| Formula | Symmetry | Method | Result |
|---|---|---|---|
| Ta3FeRu2 | Cmmm | r²SCAN | plasma frequency 4.22 eV; rms Fermi velocity 4.76 ×10⁵ m/s; resistivity times mean free path 14.2 ×10⁻¹⁶ Ω m²; lowest plasma frequency 3.20 eV; highest plasma frequency 4.72 eV; resistivity times mean free path along best axis 11.7 ×10⁻¹⁶ Ω m² |
| orthorhombic Zr<sub>6</sub>AgIn<sub>5</sub> | Cmmm, #65 | r²SCAN | computed band gap 0.0 eV |